Computed values

crystal  space group  functional  remark  result
C32H22O2  P-1  r2SCAN+rVV10  -  volume of the conventional unit cell (56 atoms) 505.7 Å³
LaYSnI2  P2/m  r²SCAN  -  volume of the conventional unit cell (10 atoms) 395.4 Å³; volume per atom 39.54 Å³
ScIrPtZn  F-43m  PET-OMat-S (machine-learned potential)  -  volume of the conventional unit cell (16 atoms) 251.2 Å³
Rh3AgGa2  P4/mmm  GGA-PBEsol  -  volume of the conventional unit cell (Z = 1) 84.05 Å³
CoNi2Si6  P-3m1  GGA-PBEsol  -  volume of the conventional unit cell (Z = 1) 114.5 Å³; volume per atom 12.72 Å³
rock-salt InSb  -  OFR2  -  volume of the conventional unit cell (8 atoms) 219.5 Å³; volume per atom 27.44 Å³
MgZn2O3  I-4m2  rSCAN  -  volume of the conventional unit cell 141.4 Å³; number of formula units Z 2
CaHgF4  P4/mmm  r2SCAN+rVV10  -  volume of the conventional unit cell (6 atoms) 82.08 Å³
Ba2TiSnO6  Pmm2  rigid-ion Morse (force field)  doubtful  volume of the conventional unit cell (10 atoms) 134.4 Å³
NaSr3BiO6  R-3c  SevenNet-0+D3(BJ) (machine-learned potential)  -  volume of the conventional unit cell (hexagonal axes, Z = 6) 1017 Å³
CaLaIn4  F-43m  mBEEF  -  volume of the conventional unit cell 651.4 Å³; number of formula units Z 4
Tl2CuMgCl5  Cmc21  r2SCAN+rVV10  -  volume of the conventional unit cell 897.1 Å³; number of atoms in the cell 36
BeCdSe2  Pmc21  HSE  -  volume of the conventional unit cell (Z = 2) 178.8 Å³; volume per atom 22.35 Å³
HgZnSn2O6  R3  SevenNet-0 (machine-learned potential)  -  volume of the conventional unit cell (hexagonal axes, 30 atoms) 388.4 Å³; volume per atom 12.95 Å³
L12 Ni3Fe  -  GGA-PBE  -  volume of the conventional unit cell (Z = 1) 44.59 Å³
Mg2Cd3AgCu2  C222  r²SCAN  -  volume of the conventional unit cell 277.2 Å³; number of formula units Z 2; volume per atom 17.32 Å³
Cd3WN4  Pmn21  r²SCAN  -  volume of the conventional unit cell (Z = 2) 247.3 Å³
BeCu2Br4  I-42m  SCAN+rVV10  -  volume of the conventional unit cell (14 atoms) 320.9 Å³; volume per atom 22.92 Å³
AsSeI  P21/c  r2SCAN+rVV10  -  volume of the conventional unit cell (12 atoms) 360.7 Å³
CdHg2Se3  P3m1  GGA-PBE  -  volume of the conventional unit cell 183.1 Å³; number of formula units Z 1
AgHgCdInS4  Pc  r2SCAN+rVV10  -  volume of the conventional unit cell (Z = 2) 396.6 Å³; volume per atom 24.79 Å³
Be6B2O9  C2  r²SCAN  -  volume of the conventional unit cell 467.2 Å³; number of atoms in the cell 68
Hf2AlC  R-3m  WC  -  volume of the conventional unit cell (hexagonal axes) 196.0 Å³; number of atoms in the cell 12
ZnGaAlAs2Se  P3m1  HSE  -  volume of the conventional unit cell 138.1 Å³; number of formula units Z 1